Simulation summary

Q: What does DFT-r2SCAN give for AlSiAsO5 (C2/m)?
A: The net moment per formula unit is 0.00 μB.

Q: What does DFT-PBE give for As1 Au1 Rb2 (Cmcm)?
A: The net moment per formula unit is 0.00 μB.